[PBEsol+DMFT at 600 K, paramagnetic] MnNbN [P4/nmm], double counting: following, bands: pbesol, kelvin: 600: calculated paramagnetic-phase band gap from dynamical mean-field theory = 0.0 eV, effective mass enhancement from dynamical mean-field theory = 3.86, Sommerfeld coefficient γ per formula unit from DMFT = 44.4 mJ/(mol K²), DMFT local moment m_loc on long timescales = 1.73 Bohr magnetons, instantaneous local moment (DFT+DMFT) = 2.57 Bohr magnetons
[PBEsol+DMFT at 600 K with a fixed double counting, paramagnetic] Ni2Pt3 [Cmmm, no. 65], double counting: fixed, bands: pbesol, kelvin: 600: calculated paramagnetic-phase band gap from dynamical mean-field theory = 0.0 eV, effective mass enhancement from dynamical mean-field theory = 1.60, Sommerfeld coefficient γ per formula unit from DMFT = 33.9 mJ/(mol K²), largest long-lived local moment along one axis in paramagnetic DMFT = 0.38 Bohr magnetons, max. local √⟨m_z²⟩ (DMFT) = 1.07 Bohr magnetons